Calculated properties

Crystal; Symmetry; Functional; Volume [Å³/atom]
Sr2TaO4; I4/mmm, no. 139; r²SCAN; 14.6